Calculated properties

| Compound | Symmetry | Case | Functional | Remark | Result |
|---|---|---|---|---|---|
| Mg₂Pd₃Pt₃ | Pmmm | - | r2SCAN meta-GGA | metallic, and in good metals electrons carry most of the heat | ratio of bulk to shear moduli (K/G) 3.11; longitudinal speed of sound 4.35 km s⁻¹; speed of sound (transverse waves) 2.06 km s⁻¹; average speed of sound 2.32 km s⁻¹; Debye temperature 279 K; minimum lattice thermal conductivity κ_min 0.77 W m-1 K-1 |
| La₃AgAu₃ | Imm2 | - | r2SCAN meta-GGA | - | 5d-projected electron count per Au site in the occupied bands 9.5; centroid of the occupied Au 5d PDOS (E_F = 0) -5.00 eV |
| ordered Mg₀.₅Cd₀.₅Te | R3m | Cdᵢ | r²SCAN+rVV10 with HSE06 band edges | further charges may be stable | ZPL position for hole capture by a center of charge +1 1.56 eV; Franck-Condon shift d_FC for capture of a hole by a center of charge +1 0.33 eV; avg. phonon energy (h⁺ capture at q = +1) 18 meV; classical energy barrier for hole capture by multiphonon emission at charge +1 1.16 eV; PL band maximum ħω_max for radiative capture of a VBM hole in charge state +1 1.23 eV |
| ZrRu3Al2 | P4/mmm | - | r2SCAN meta-GGA | - | PDOS(E_F) of zirconium 4d orbitals per eV per atom of Zr 0.23; PDOS(E_F) of ruthenium 4d orbitals per eV per atom of Ru 0.85; PDOS(E_F) of aluminum 3p orbitals per eV per atom of Al 0.24 |
| PdCu₅Si₂ | Immm | - | r2SCAN meta-GGA | metallic, and in good metals electrons carry most of the heat | ratio of bulk to shear moduli (K/G) 2.81; longitudinal speed of sound 5.44 km s⁻¹; speed of sound (transverse waves) 2.67 km s⁻¹; average speed of sound 3.00 km s⁻¹; Debye temperature 388 K; minimum lattice thermal conductivity κ_min 1.1 W m-1 K-1 |
| Ra₃IrO₆ | C2/m | - | r2SCAN meta-GGA | - | asymptotic Curie temperature -158 K |
| F | I4/m | at 1 GPa | rVV10 | - | min. optical phonon freq. at Γ (imag. as negative) -79.42 cm^-1 |
| C9H6O7Sr | P-1 | holes | HSE06 + spin-orbit coupling | - | 300 K Seebeck coefficient when doped to 1e+18 carriers per cubic centimeter 692 μV/K; 300 K Seebeck coefficient when doped to 1e+19 carriers per cubic centimeter 494 μV/K; 300 K Seebeck coefficient when doped to 1e+20 carriers per cubic centimeter 297 μV/K; 300 K Seebeck coefficient when doped to 1e+21 carriers per cubic centimeter 111 μV/K |
| ordered Hf₀.₈₇₅Zr₀.₁₂₅O₂ | P1 | - | r2SCAN meta-GGA | signs depend on the cell's orientation | e21 coefficient 1.39 C/m²; e22 coefficient 0.59 C/m²; e23 coefficient 1.32 C/m²; e24 coefficient 0.00 C/m²; e25 coefficient 0.02 C/m²; e26 coefficient 0.08 C/m² |
| ordered TaSi₁.₅Ge₀.₅ | Amm2 | - | HSE06 hybrid DFT | - | mean atomic volume 14.9 Å³/atom |
| LiNbO3-type manganese metastannate | - | - | r²SCAN+U | - | principal component of the electric field gradient at the manganese site 4.56 ×10²¹ V/m²; η_Q(Mn) 0.00; Mn quadrupolar coupling constant C_Q (absolute value) 36.4 MHz; frequency of the uppermost Mn NQR line 10.9 MHz; principal component of the electric field gradient at the tin site 1.44 ×10²¹ V/m²; η_Q(Sn) 0.00 |
| Ag₂Ga₂SeSTe₂ | C2 | +0.5% biaxial strain in the (001) plane | MACE-MPA-0 (machine-learned potential) | without LO-TO splitting | top zone-centre optical mode 278 cm^-1 |
| Li₂PdTeO₆ | Pnn2 | - | r2SCAN meta-GGA | - | 4d-projected electron count per Pd site in the occupied bands 7.8; mean energy of the filled palladium 4d states measured from the valence band edge -3.71 eV; 5s-projected electron count per Te site in the occupied bands 0.7; mean energy of the filled tellurium 5s states measured from the valence band edge -9.85 eV; 5p-projected electron count per Te site in the occupied bands 1.3; mean energy of the filled tellurium 5p states measured from the valence band edge -5.71 eV |
| LuAP(100) surface | Pnma | - | band alignment in G0W0 (on r²SCAN's bands) | about 0.6 eV less on a face of like energy | E_vac − E_VBM (G0W0, lowest-energy surface) 8.68 eV; EA (G0W0, most stable surface) -0.13 eV |
| KNiScCl₆ | P312 | - | r²SCAN+U+rVV10 | - | principal component of the electric field gradient at the potassium site -1.11 ×10²¹ V/m²; η_Q(K) 0.00; K quadrupolar coupling constant C_Q (absolute value) 1.62 MHz; frequency of the uppermost K NQR line 0.809 MHz; principal component of the electric field gradient at the nickel site 0.095 ×10²¹ V/m²; η_Q(Ni) 0.00 |
| Bi₂In₄S₉(001) [P2₁/m] with a GeSe(001) [Pnma] overlayer | - | - | r²SCAN+rVV10 | - | work of separation 0.454 J m-2; shortest nearest-neighbor distance across the interface 2.39 Å; interface dipole barrier 0.395 eV |